[N12] TaAlSi (space group #153): unit-cell volume (Z = 3) = 136.6 Å³
[r2SCAN+rVV10] Sb₈Se₃ (space group #166): unit cell volume (hexagonal axes, 33 atoms) = 964.6 Å³
[r2SCAN] CaMgLa₂ (space group #99): unit cell volume = 141.1 Å³, number of formula units Z = 1
[r2SCAN+rVV10] KBeAs (space group #198): volume of the unit cell (12 atoms) = 260.3 Å³